Calculated properties

| formula | space group | functional | electron Fermi surface complexity factor |
|---|---|---|---|
| Ag3TaTe4 | P-43m, no. 215 | derived from a calculation of effective masses (r2SCAN on HSE06's structure, without spin-orbit coupling) | 3.0 |